{"formula": "monoclinic Bi2 O5 Si1", "sg": "C2/c", "case": "electron transport", "xc": "HSE06+SOC", "maximum S²σ/τ at 300 K [×10¹⁰ W/(m K² s)]": 6.6, "maximum S²σ/τ at 600 K [×10¹⁰ W/(m K² s)]": 9.1, "maximum S²σ/τ at 900 K [×10¹⁰ W/(m K² s)]": 10}